Simulation summary

With DFT (r2SCAN), we obtain for NiPd3 (space group P63/mmc) a magnetic moment of 2.11 μB per formula unit.
Calculations on Cu4MgO5 (space group I4/m) with DFT (r2SCAN) yield a total moment μ_tot of 0.00 μB per formula unit.